crystal & space group & functional & result \\
\hline
Y2GeSb & Cmcm & r²SCAN+rVV10 & volume of the unit cell (Z = 4) 417.9 Å³; volume per atom 26.12 Å³ \\
NH4CsCl2 & I41/amd & r²SCAN & unit cell volume (Z = 4) 624.6 Å³; volume per atom 19.52 Å³ \\
TlCu3In6SnTe13 & R3 & r²SCAN+rVV10 & conventional cell volume (hexagonal axes) 2408 Å³; number of atoms in the cell 72; volume per atom 33.44 Å³ \\
Sr4CaSnS6 & C2/m & LDA & volume of the unit cell 596.1 Å³; number of atoms in the cell 24 \\
uranium tetraboride & P4/mbm & RPBE & unit cell volume (20 atoms) 199.4 Å³ \\
CaThI6 & P-31c & r²SCAN+rVV10 & conventional cell volume 691.7 Å³; number of atoms in the cell 16 \\
ScTiCo8Au2 & P-4m2 & SevenNet-0 (machine-learned potential) & unit cell volume (12 atoms) 158.7 Å³ \\
KHgSb & P63mc & PET-OMAD-S (machine-learned potential) & volume of the conventional unit cell 229.3 Å³; number of atoms in the cell 6 \\
W3S2Se4 & P-6m2 & r²SCAN+rVV10 & unit cell volume (Z = 1) 183.9 Å³ \\
Zn4SeSTe2 & C2 & HSE06 & unit cell volume 399.9 Å³; number of atoms in the cell 16 \\
AlB4N5 & I-4 & MS-PBEl & unit cell volume (Z = 2) 135.4 Å³; volume per atom 6.771 Å³ \\
ScAuCo4 & F-43m & HSE06 & volume of the unit cell 339.8 Å³; number of atoms in the cell 24 \\
Al2Ru & Fm-3m & GGA-PBE & cell volume V 202.6 Å³; number of atoms in the cell 12 \\
wolframite-type InVO4 & P2/c & r²SCAN+rVV10 & volume of the conventional unit cell (12 atoms) 130.6 Å³ \\
kesterite copper zinc tin sulfide & - & r²SCAN & volume of the unit cell 317.0 Å³; number of atoms in the cell 16 \\
MoSeS & Pmma & r²SCAN & volume of the unit cell (12 atoms) 244.7 Å³; volume per atom 20.39 Å³ \\
EuAuTeF & P4/nmm & SevenNet-l3i5 (machine-learned potential) & cell volume V 177.9 Å³; number of atoms in the cell 8 \\
ScSb3Se4Te2 & Cm & PET-OMat-S+D3(BJ) (machine-learned potential) & conventional cell volume 554.2 Å³; number of atoms in the cell 20 \\
Ti5CuSb3 & P63/mcm & r²SCAN & cell volume 314.6 Å³; number of atoms in the cell 18; volume per atom 17.48 Å³ \\
ScHfPd6 & P4/mmm & r²SCAN & cell volume 126.0 Å³; number of formula units Z 1 \\
ScAu2Zn & Fm-3m & LDA & cell volume V (Z = 4) 263.9 Å³ \\
Pb8Se5STe2 & F222 & r²SCAN & cell volume V 1951 Å³; number of formula units Z 4 \\
K2NiSb2 & Cmcm & r²SCAN & cell volume V (20 atoms) 624.8 Å³ \\
In2Ga2PAs3 & R3m & LDA & unit cell volume (hexagonal axes) 581.8 Å³; number of formula units Z 3 \\
Fe2P2O7 & P21/c & r²SCAN & conventional cell volume (22 atoms) 241.6 Å³; volume per atom 10.98 Å³ \\
InCu3O2 & P2 & PET-MAD-S 1.6 (machine-learned potential) & volume of the conventional unit cell (12 atoms) 182.8 Å³ \\
FeCo3 & P4/mmm & GGA-PBEsol & volume of the conventional unit cell (Z = 2) 86.88 Å³ \\
LaLuFe2O6 & R32 & MACE-MPA-0 (machine-learned potential) & unit-cell volume (hexagonal axes, Z = 3) 360.4 Å³ \\
CsRb2LuI6 & R3 & PET-MAD-S 1.6+D3(BJ) (machine-learned potential) & cell volume (hexagonal axes) 1518 Å³; number of formula units Z 3 \\
Sc6SiTe5 & C2/m & r²SCAN & volume of the conventional unit cell (24 atoms) 598.7 Å³; volume per atom 24.95 Å³ \\
ZrNb3Se8 & R-3m & r²SCAN+rVV10 & unit cell volume (hexagonal axes) 846.0 Å³; number of atoms in the cell 36 \\
As8O13 & Pmn21 & r²SCAN+D4 & unit cell volume (Z = 2) 668.2 Å³; volume per atom 15.91 Å³ \\